Computed values

When LiNaO [F-43m, No. 216] is calculated with PBEsol (remark: doubtful: the cell and its end members may not have kept one structure), the Li₂O–Na₂O mixing energy (Fm-3m endmembers as reference) is 144.3 meV per atom.